Calculations on Nd on the Ti site (NdTi) in TiSi₂O₆ in C2/c, monoclinic with r2SCAN with HSE06 band edges (remark: further charges may be stable) yield an unpaired electron count excluding 4f shells at charge 0 of 1 and an unpaired electron count excluding 4f shells at charge -1 of 0.00.